Calculated properties

Calculations on Zr2AlC in R-3m with r2SCAN meta-GGA yield an interband ε2 (3 eV) of 16 and an interband ε2 (5 eV) of 10.